Bi2Te2Se (P21/m); HSE06 + spin-orbit coupling; undoped electrical conductivity over relaxation time at room temperature 0.17 ×10¹⁸ per Ω m s; undoped electrical conductivity over relaxation time at 600 K 2.1 ×10¹⁸ per Ω m s; undoped electrical conductivity over relaxation time at 900 K 6.2 ×10¹⁸ per Ω m s
zinc-blende CdTe (F-43m), F on Te's site next to a vacancy of Cd; DFT (r2SCAN); (+/−) level relative to the valence band maximum 0.03 eV
Fe5Ga3Ge2 (C2/m); DFT (r2SCAN); G 46 GPa; elastic modulus (E) 122 GPa
glassy CaMgSi2O6, substitutional Cr impurity at the Mg site (Cr_Mg); hybrid DFT (HSE06) (remark: this method failed its lab check; a learned potential made the glass; HSE06 spreads holes too much in silica; often metastable; the carrier often lies away from the defect); CTL standard deviation across sites, (+3/+2), relative to E_VBM 0.39 eV
Sr2V0.25Rh0.75O4 (I4/mmm), configurationally random alloy; r²SCAN+U; average vanadium–oxygen nearest-neighbour (NN) separation 1.89 Å; average rhodium–oxygen nearest-neighbour (NN) separation 2.00 Å
La2IrCu (P21/m); DFT (r2SCAN); main component Vzz of the EFG tensor at Cu 4.73 ×10²¹ V/m²; electric field gradient asymmetry η at the copper nucleus 0.50; magnitude of e²qQ/h at the Cu site 25.2 MHz; highest Cu NQR frequency 13.1 MHz
CdGa4P4Se (R3m), [0001] axis strained uniaxially by +0.5%; DFT (r2SCAN); length of lattice vector a 3.902 Å; unit cell dimension c 49.40 Å; ρ 4.545 g/cm3; mean NN distance 2.395 Å; shortest bond length from P to its first coordination sphere 2.374 Å; first-shell P bond distance (max.) 2.500 Å
InVO4 (I41/amd), electrons; HSE06 + spin-orbit coupling; S at carrier concentration 1e+18 cm⁻³ and T = 300 K -680 μV K⁻¹; S at carrier concentration 1e+19 cm⁻³ and T = 300 K -482 μV K⁻¹; S at carrier concentration 1e+20 cm⁻³ and T = 300 K -285 μV K⁻¹; S at carrier concentration 1e+21 cm⁻³ and T = 300 K -102 μV K⁻¹
Ti3Rh2Cu (P4/mmm); DFT (r2SCAN); average Ti Bader charge 1.38 e; average Rh Bader charge -1.49 e; average Cu Bader charge -1.15 e
CsRb2CrO4 (I-42m); r²SCAN+U; net magnetization 0.1 μB/atom
HfZrCo2 (Fm-3m); DFT (r2SCAN); PDOS(EF) of hafnium 5d orbitals per eV per atom of Hf 0.54; PDOS(EF) of zirconium 4d orbitals per eV per atom of Zr 0.57; PDOS(EF) of cobalt 3d orbitals per eV per atom of Co 0.17
FeRu2(CO)6Cl6·8H2O (P-1), 99Ru Mössbauer spectrum; r²SCAN+rVV10; isomer shift at Ru nuclei with respect to a metallic Ru absorber -0.09 mm/s; Ru quadrupole interaction eQV_zz -0.25 mm/s; main component Vzz of the EFG tensor at Ru -3.25 ×10²¹ V/m²; electric field gradient asymmetry η at the ruthenium nucleus 0.82